Crystal, Theory, Result
CaPtO3(010) [Cmcm]/BaTiO3(210) [P4mm], r2SCAN+rVV10, shortest nearest-neighbour distance across the interface 2.21 Å
Im-3m W(100) on Fm-3m CaSe(100), r2SCAN+rVV10, shortest nearest-neighbour distance across the interface 2.67 Å; interfacial dipole 1.89 eV
P-3m1 Ta2C(0001) on C2/m GaTe(20-1), r2SCAN+rVV10, shortest nearest-neighbour distance across the interface 2.65 Å; interfacial dipole 0.57 eV
TaTe4(100) [P4/mcc]/SnO2(110) [P42/mnm], r2SCAN+rVV10, shortest nearest-neighbour distance across the interface 2.15 Å; interfacial dipole -1.06 eV
MnIr(110) [P4/mmm]/CrGeTe3(0001) [R-3], r2SCAN+rVV10, shortest nearest-neighbour distance across the interface 2.47 Å; interfacial dipole 0.105 eV
Pt2Si(101) [I4/mmm]/PbTi3O7(100) [P21/m], r2SCAN+rVV10, shortest nearest-neighbour distance across the interface 2.16 Å; interfacial dipole 1.08 eV
WTe2(001) [Pmn21]/P(010) [Cmce], r2SCAN+rVV10, shortest nearest-neighbour distance across the interface 3.54 Å; interfacial dipole -0.14 eV
"P21/c MoO2(10-1) on Immm Li2PdO2(001), fit 2", r2SCAN+rVV10, shortest nearest-neighbour distance across the interface 1.93 Å; interfacial dipole 0.647 eV
PrCd(111) [Pm-3m]/MoS2(0001) [R3m], r2SCAN+rVV10, shortest nearest-neighbour distance across the interface 2.91 Å; interfacial dipole -2.17 eV
Pt(110) [Fm-3m]/Ag2BaGeS4(100) [I-42m], r2SCAN+rVV10, shortest nearest-neighbour distance across the interface 2.27 Å; interfacial dipole 0.320 eV
YGe3(010) [Cmcm]/LaSe(100) [Fm-3m], r2SCAN+rVV10, shortest nearest-neighbour distance across the interface 3.05 Å; interfacial contact potential 2.85 eV
HfTe3(001) [P21/m]/Ge(100) [Fd-3m], r2SCAN+rVV10, shortest nearest-neighbour distance across the interface 2.69 Å; interfacial dipole 0.25 eV